DFT results

BiP2O6F (P21/c) was studied in r²SCAN+rVV10, where its conventional cell volume (Z = 4) equals 542.4 Å³.
cubic NbMnRuGa (No. 216) was studied in r2SCAN, where its conventional cell volume (16 atoms) equals 237.0 Å³ and its volume per atom equals 14.81 Å³.
Within SevenNet-l3i5 (machine-learned potential), BaPd2Ga (Pmmn) is found to have a conventional cell volume of 195.9 Å³ and a number of atoms in the cell of 8.
Within PBEsol, wurtzite ZnTe is found to have a conventional cell volume of 111.6 Å³ and a number of formula units Z of 2.
Within r2SCAN, orthorhombic ZrTi<sub>2</sub>Al (No. 63) is found to have a conventional cell volume (Z = 4) of 291.4 Å³.
rhombohedral MnGa (No. 166) was studied in r2SCAN, where its conventional cell volume (hexagonal axes) equals 1136 Å³ and its number of atoms in the cell equals 78.
cubic V (No. 229) was studied in PBEsol, where its conventional cell volume equals 25.89 Å³ and its number of atoms in the cell equals 2.
cubic antiperovskite K<sub>3</sub>OBr was studied in PBE, where its conventional cell volume (5 atoms) equals 146.6 Å³ and its volume per atom equals 29.33 Å³.
Within PBEsol, monoclinic Pt<sub>4</sub>Au (No. 12) is found to have a conventional cell volume of 154.0 Å³ and a number of atoms in the cell of 10.
Within PBE, NbMoCN (R3m) is found to have a conventional cell volume (hexagonal axes, Z = 3) of 130.6 Å³.
PaGe2 (Fddd) was studied in r2SCAN, where its conventional cell volume equals 501.6 Å³ and its number of formula units Z equals 8.
Within r2SCAN, Mg3Ga2Al (Ibam) is found to have a conventional cell volume of 470.6 Å³ and a number of formula units Z of 4.
Within PBEsol, monoclinic K<sub>2</sub>CaCl<sub>4</sub> (No. 12) is found to have a conventional cell volume (Z = 2) of 395.6 Å³.
Within r2SCAN, monoclinic Ca<sub>3</sub>BeSiN<sub>4</sub> (No. 5) is found to have a conventional cell volume (Z = 4) of 434.9 Å³.
Within mBEEF, tetragonal Sc<sub>2</sub>HfZn (No. 123) is found to have a conventional cell volume of 83.76 Å³, a number of formula units Z of 1 and a volume per atom of 20.94 Å³.
Within r2SCAN, rhombohedral AuInTe<sub>2</sub> (No. 160) is found to have a conventional cell volume (hexagonal axes) of 408.9 Å³, a number of atoms in the cell of 12 and a volume per atom of 34.07 Å³.